Q: What does DFT-PBEsol give for Sr5Ge2Bi (I4/mcm) (wavelength: 633, thickness: 10)?
A: The b* is 5, the CIE 1976 a,b chroma is 5, the solar absorptivity of a planar surface is 57 %, the light transmittance τ_v of a layer of thickness 10 nm under daylight illumination is 25 %, the hyperbolic window width ΔE is 0.00 eV and the ΔR between polarizations at 633 nm is 1 points.